Simulation summary

Within r²SCAN+rVV10, Ag1 Hg2 N1 O5 (Pnma) is found to have a number of 2p electrons per oxygen atom in filled states of 4.8 and a mean energy of the filled oxygen 2p states measured from the valence band edge of -3.97 eV.